Calculated properties

bixbyite In2O3, vacancy on the In sublattice (V(In)); hybrid DFT (HSE06); metastable ε(0/-) − E_v 2.13 eV; metastable E_c − ε(0/-) 0.47 eV; metastable ε(-/2-) − E_v 2.35 eV; metastable E_c − ε(-/2-) 0.25 eV; metastable ε(2-/3-) − E_v 1.77 eV; metastable E_c − ε(2-/3-) 0.83 eV
α-Al2O3 (space group R-3c), Ge–Si defect pair (Ge(Al)–Si(Al)); DFT (r2SCAN); metastable ε(2+/+) − E_v 4.55 eV; metastable ε(+/0) − E_v 4.08 eV; metastable ε(0/-) − E_v 6.36 eV; metastable ε(-/2-) − E_v 5.42 eV
hexagonal GeO2, vacancy–H defect pair (V(Ge)–H(i)); hybrid DFT (HSE06) (remark: v_Ge–H_i can rearrange into a lower defect); metastable ε(-/2-) − E_v 4.32 eV; metastable E_c − ε(-/2-) 1.15 eV
zircon-type ZrSiO4, vacancy on the Si sublattice (V(Si)); hybrid DFT (HSE06) (remark: the host may rearrange around v_Si(-1); v_Si can rearrange into a lower defect); metastable ε(-/2-) − E_v 3.27 eV; metastable E_c − ε(-/2-) 3.19 eV
rutile TiO2 (space group P42/mnm), F–vacancy defect pair (F(O)–V(Ti)); DFT (r2SCAN) (remark: sensitive to the host's soft mode; the host may rearrange around F_O–v_Ti(0); F_O–v_Ti can rearrange into a lower defect); metastable ε(0/-) − E_v 0.57 eV
2H-AlN, Si–Si defect pair (Si(Al)–Si(Al)); DFT (r2SCAN); metastable ε(2+/+) − E_v 4.41 eV; metastable ε(+/0) − E_v 4.06 eV
monoclinic HfO2 (space group P21/c), Mg on Hf's site next to N on O's site; DFT (r2SCAN); metastable ε(0/-) − E_v 1.86 eV; metastable ε(-/2-) − E_v 1.55 eV; metastable ε(2-/3-) − E_v 1.84 eV
beta-Si3N4 (space group P63/m), Hf on Si's site next to a vacancy of N; DFT (r2SCAN); metastable ε(3+/2+) − E_v -0.28 eV; metastable ε(2+/+) − E_v -0.45 eV
Hf1 O4 Zr1 (space group Pc), Si–H defect pair (Si(Hf)–H(i)), ordered alloy; hybrid DFT (HSE06); metastable ε(+/0) − E_v 4.84 eV; metastable E_c − ε(+/0) 0.74 eV; metastable ε(0/-) − E_v 2.38 eV; metastable E_c − ε(0/-) 3.21 eV
rutile SnO2 (space group P42/mnm), Ga–N defect pair (Ga(Sn)–N(O)); hybrid DFT (HSE06) (remark: Ga_Sn–N_O(+3) has rearranged away from the named sites); metastable ε(3+/2+) − E_v 1.98 eV; metastable E_c − ε(3+/2+) 0.86 eV
sinoite (Si2N2O), vacancy on the Si sublattice (V(Si)); PBE0 (remark: the host may rearrange around v_Si(-2); v_Si can rearrange into a lower defect); metastable ε(-/2-) − E_v 2.82 eV
4H-SiC (space group P63mc), B on C's site next to Sc on Si's site; hybrid DFT (HSE06) (remark: B_C–Sc_Si(+3) can rearrange into a lower defect; B_C–Sc_Si(+3) has rearranged away from the named sites; B_C–Sc_Si can rearrange into a lower defect); metastable ε(3+/2+) − E_v 0.29 eV; metastable E_c − ε(3+/2+) 2.85 eV
zircon-type HfSiO4, oxygen divacancy (V(O)–V(O)); hybrid DFT (HSE06); metastable ε(-/2-) − E_v 6.07 eV; metastable E_c − ε(-/2-) 1.17 eV
cubic Sc2O3 (space group Ia-3), Zr on Sc's site; DFT (r2SCAN); metastable ε(+/0) − E_v 4.38 eV; metastable ε(0/-) − E_v 4.38 eV
cubic GaAs, O–Se defect pair (O(As)–Se(As)); DFT (r2SCAN); metastable ε(2+/+) − E_v 0.52 eV
diamond (C), Mg–C defect pair (Mg(C)–C(i)); hybrid DFT (HSE06) (remark: Mg_C–C_i(+1) has rearranged away from the named sites; Mg_C–C_i(0) has rearranged away from the named sites); metastable ε(+/0) − E_v 3.01 eV; metastable E_c − ε(+/0) 2.29 eV
beta-Ga2O3, Ge–S defect pair (Ge(Ga)–S(O)); hybrid DFT (HSE06); metastable ε(4+/3+) − E_v 0.01 eV; metastable E_c − ε(4+/3+) 4.17 eV; metastable ε(3+/2+) − E_v 1.69 eV; metastable E_c − ε(3+/2+) 2.50 eV; metastable ε(2+/+) − E_v 0.58 eV; metastable E_c − ε(2+/+) 3.60 eV
diamond cubic Si (space group Fd-3m), interstitial H; DFT (r2SCAN); metastable ε(+/0) − E_v 0.62 eV; metastable ε(0/-) − E_v 0.50 eV